Simulation summary

With vdW-DF, we obtain for KAgSe in P4/nmm a unit cell volume of 168.4 Å³ and a number of formula units Z of 2.
With DFT-r2SCAN, we obtain for Sc4AgInGa2 in R-3m a unit cell volume (hexagonal axes) of 480.0 Å³ and a number of atoms in the cell of 24.
Calculations on CaYN2H in R3m with r²SCAN+rVV10 yield a unit cell volume (hexagonal axes, Z = 3) of 186.6 Å³.
With PET-OMAD-S (machine-learned potential), we obtain for B3AlSb4 in Amm2 a unit cell volume of 328.3 Å³, a number of atoms in the cell of 16 and a volume per atom of 20.52 Å³.
Calculations on B8O in P21/m with DFT-r2SCAN yield a unit cell volume of 398.0 Å³ and a number of atoms in the cell of 54.
Calculations on AgAlGeSe2S2 in C2 with TM yield a unit cell volume of 321.0 Å³ and a number of formula units Z of 2.
Calculations on ScCu2Si2 in I4/mmm with DFT (LDA) yield a unit cell volume (Z = 2) of 139.0 Å³.
Calculations on Mo3CoB3 in Cmcm with DFT-r2SCAN yield a unit cell volume of 285.0 Å³ and a number of atoms in the cell of 28.